First-principles data

CaF6Sr2 (P-3m1); r²SCAN+rVV10; total magnetic moment: 0.00 μB/formula unit
Fe4MnNb (P63mc); DFT-PBE (remark: another spin order may be lower); magnetic moment: 9.07 μB/formula unit
Mn2P2As3BrCl2 (Cm); DFT-PBE (remark: another spin order may be lower); magnetic moment: 8.61 μB/formula unit
Mn3(BO3)2 (Pnnm); hybrid DFT (HSE06); total magnetic moment: 0.00 μB/formula unit